Simulation summary

At the DFT (r2SCAN) level, LaB₂O₄Cl [C2, No. 5] shows a volume of the conventional unit cell of 434.2 Å³ and a number of formula units Z of 4.
According to DFT-PBEsol, Lu₆N₃S₂O [C2/m, No. 12] has a cell volume (Z = 2) of 354.6 Å³.